Within r2SCAN, 2H-silver gallium oxide (temp. 300 K) is found to have a 50% quantile of the κ<sub>L</sub>-weighted phonon frequency distribution for a 100 nm grain size of 116 cm^-1 and a 90% quantile of the κ<sub>L</sub>-weighted phonon frequency distribution for a 100 nm grain size of 261 cm^-1.
Within r2SCAN+rVV10, Ca<sub>5</sub>Bi<sub>3</sub>F [#140] (temp. 600 K) is found to have a 50% quantile of the κ<sub>L</sub>-weighted phonon frequency distribution for a 100 nm grain size of 35 cm^-1 and a 90% quantile of the κ<sub>L</sub>-weighted phonon frequency distribution for a 100 nm grain size of 157 cm^-1.